1. CsLa2Ti6Bi10 in Fmmm, #69: r2SCAN+rVV10 cell volume V 2114 Å³, number of atoms in the cell 76
2. α-cristobalite silica: non-SCC DFTB (tight binding) cell volume V (Z = 4) 162.2 Å³
3. alpha-mercuric iodide in P4_2/nmc, #137: PBE+D3(BJ) cell volume V (Z = 2) 240.7 Å³
4. Pb3Sn2SeTe4 in R-3m, #166: PBEsol0 cell volume V (hexagonal axes, Z = 3) 940.6 Å³
5. RuCuAl4 in I422: DFT (PBEsol) cell volume V (12 atoms) 180.7 Å³
6. LaMnRuP2 in I-4m2, #119: DFT (PBEsol) cell volume V (Z = 2) 161.5 Å³
7. CuZnW2O8 in P1, #1: r2SCAN+U cell volume V (Z = 1) 132.5 Å³, volume per atom 11.04 Å³
8. LiAl2NbN4 in P2_1, #4: r2SCAN meta-GGA cell volume V 726.4 Å³, number of atoms in the cell 64
9. ZrWN2 in R-3m, #166: DFT (PBEsol) cell volume V (hexagonal axes, 12 atoms) 129.1 Å³
10. Na2PdCl6 in R-3: r2SCAN meta-GGA cell volume V (hexagonal axes, Z = 3) 652.0 Å³
11. GaAl4P5 in Cm, #8: GFN1-xTB (tight binding) cell volume V (20 atoms) 433.6 Å³
12. rhombohedral barium bismuthate: DFT (PBEsol) cell volume V (hexagonal axes) 491.2 Å³, number of formula units Z 6